HSE06 + SOC run on monoclinic BaAu2GeSe2S2 (#5) finished: undoped conductivity over relaxation time (900 K) = 0.0010 ×10¹⁸ per Ω m s
HSE run on baddeleyite-type hafnium dioxide, V_Hf-Li_i associate (remark: the host may rearrange around v_Hf–Li_i(+2); a lower state of v_Hf–Li_i(+2) may be missing; v_Hf(+1) can rearrange into a lower defect; the host may rearrange around v_Hf(+1); a lower state of v_Hf(+1) may be missing) finished: binding energy (positive if they attract) (v_Hf(+1) + Li_i(+1) → v_Hf–Li_i(+2)) = 1.59 eV